Calculated properties

hcp magnesium by GGA-PBEsol => out-of-plane (c-axis) ρλ product 8.941 10⁻¹⁶ Ω m²
niccolite (nickel arsenide) by r2SCAN meta-GGA => out-of-plane (c-axis) ρλ product 7.916 10⁻¹⁶ Ω m²
rutile-type ruthenium dioxide, +1% uniaxial strain along [001] by r2SCAN meta-GGA => out-of-plane (c-axis) ρλ product 16.41 10⁻¹⁶ Ω m², ΔE vs. the undeformed cell 1.386 meV atom⁻¹, σ (uniaxial, tension positive) 4.398 GPa